First-principles data

Formula	Space group	Functional	Result
C1 Ga2 N1 Zr4	P-3m1, trigonal	r2SCAN	permittivity at 633 nm (ε1) 3.0; permittivity at 633 nm (ε2) 22
As1 Ta1	Immm, orthorhombic	optB88-vdW	density of states within about 0.2 eV of the Fermi level 0.519 states/eV per atom; mean Fermi velocity 4.840 10⁵ m/s